Crystal & Symmetry & System & Theory & Remark & Depth of the defect donor level from the conduction band edge (HSE06 hybrid functional) [eV] & HSE06 defect acceptor level above the VBM [eV] & min(E$_T$ − E$_V$, E$_C$ − E$_T$) for the deepest defect level in HSE06 [eV] \\
\hline
monoclinic HoTa$_3$O$_9$ & No. 11 & bromine interstitial & the study of a defect in HSE06 (with r²SCAN's lattice and size correction) & 4f levels left out & 2.08 & 2.87 & 2.08 \\
MgIn2Se4 & I-4 & As on Se's site & the study of a defect in HSE06 (with r²SCAN+rVV10's lattice and size correction) & - & 1.83 & 1.40 & 0.94 \\